[r²SCAN] Cu₂SrBa₃Se₄ (space group P1̄): unit cell volume = 2442 Å³, number of atoms in the cell = 80
[r2SCAN+rVV10] SrKI₂Br (space group Cmcm): conventional cell volume (20 atoms) = 793.4 Å³, volume per atom = 39.67 Å³
[vdW-DF-C09] zinc diphosphide (space group Pna2₁): unit cell volume = 235.5 Å³, number of atoms in the cell = 12
[r²SCAN] AcSBr (space group R-3m): unit-cell volume (hexagonal axes, 18 atoms) = 581.2 Å³, volume per atom = 32.29 Å³
[r²SCAN] AgBa₂O₂Cl₂ (space group I4/mmm): unit cell volume (14 atoms) = 300.3 Å³
[HSE06] antiperovskite Mn3CuN (space group Pm-3m) (remark: not the ground state): cell volume = 63.88 Å³, number of atoms in the cell = 5
[r2SCAN+D4] CdB₇N₇ (space group P6̄): unit cell volume = 252.0 Å³, number of atoms in the cell = 15
[PBEsol] Rh₆GeAs₃ (space group P6̄m2): cell volume = 161.0 Å³, number of formula units Z = 1
[PET-OMat-S (machine-learned potential)] HgMg₂BN₃ (space group P6₃/mmc): unit cell volume = 201.7 Å³, number of atoms in the cell = 14, volume per atom = 14.41 Å³
[GFN1-xTB (tight binding)] Sn₃Ge (space group P4̄m2): unit-cell volume = 124.2 Å³, number of atoms in the cell = 4, volume per atom = 31.05 Å³
[PET-OMat-S (machine-learned potential)] tricobalt boride (space group Pnma): unit-cell volume = 149.7 Å³, number of atoms in the cell = 16
[BLYP] Al₅Ni₂Hf (space group I4/mmm): volume of the conventional unit cell = 243.8 Å³, number of atoms in the cell = 16
[LDA] ZnGePAs (space group I212121): volume of the unit cell (Z = 4) = 333.1 Å³, volume per atom = 20.82 Å³
[r2SCAN+rVV10] In₃NbTi₄ (space group I4/mmm): unit cell volume (16 atoms) = 292.0 Å³
[PBEsol] Mo3Al (space group Cmcm): unit cell volume (16 atoms) = 241.2 Å³
[r²SCAN] InMg₂O₄ (space group Cm): volume of the unit cell = 1400 Å³, number of atoms in the cell = 126